First-principles data

SCAN run on tetragonal Zr₂Nb₂Cu [I4/mmm, tetragonal] finished: unit cell volume = 185.1 Å³, number of formula units Z = 2, volume per atom = 18.51 Å³
PET-OMat-S (machine-learned potential) run on tetragonal W₂RuCo [P4/mmm, tetragonal] finished: unit cell volume (4 atoms) = 56.49 Å³, volume per atom = 14.12 Å³